At the r²SCAN level, B-type Sc2O3 in C2/m shows a shortest distance from O to its first shell of neighbours of 2.035 Å and a longest distance from O to its first shell of neighbours of 2.525 Å.